formula, symmetry, method, excess enthalpy over a mechanical mixture of Pm Cs₃RbAu₂P₂ and Pm K₃RbAu₂P₂ [meV/atom]
Au₂RbKCs₂P₂, Pm, r2SCAN+SOC, 11.76